Simulation summary

| crystal | space group | method | result |
|---|---|---|---|
| GaSbS₃ | #14 | r2SCAN+rVV10 | volume of the unit cell (20 atoms) 484.4 Å³ |
| YTeF | #12 | PET-MAD-S 1.6 (machine-learned potential) | volume of the unit cell (Z = 4) 294.0 Å³ |
| SrCaCdAsP | #36 | SevenNet-0+D3(BJ) (machine-learned potential) | volume of the unit cell 500.1 Å³; number of atoms in the cell 20 |
| Ti₄ZnGe₇ | #119 | r2SCAN meta-GGA | volume of the unit cell (Z = 2) 381.1 Å³; volume per atom 15.88 Å³ |
| cubic Zr₂C | - | r2SCAN meta-GGA | volume of the unit cell (48 atoms) 838.1 Å³; volume per atom 17.46 Å³ |
| Ru₂PdNi₃GeSi₂ | #40 | DFT (PBEsol) | volume of the unit cell 442.2 Å³; number of atoms in the cell 36 |
| La₂GeS | #166 | r2SCAN+rVV10 | volume of the unit cell (hexagonal axes) 338.5 Å³; number of formula units Z 3 |
| Al7Ni5 | Pmm2 | DFT (PBEsol) | volume of the unit cell 154.4 Å³; number of atoms in the cell 12 |
| Mg₂CdHgSe₄ | #121 | DFT (PBEsol) | volume of the unit cell 436.2 Å³; number of atoms in the cell 16 |
| HfZr₂C₂N | #156 | PET-OMAD-S (machine-learned potential) | volume of the unit cell 73.62 Å³; number of formula units Z 1 |
| Co₂TeO₆ | #162 | r2SCAN+U | volume of the unit cell (9 atoms) 104.1 Å³; volume per atom 11.57 Å³ |
| Sn₃GeTe₄ | #13 | SCAN+rVV10 | volume of the unit cell (16 atoms) 483.4 Å³ |